crystal	space group	system	method	specific surface energy [J/m^2]
K2Sr3Si8	P-43m	(111) surface	r2SCAN	0.40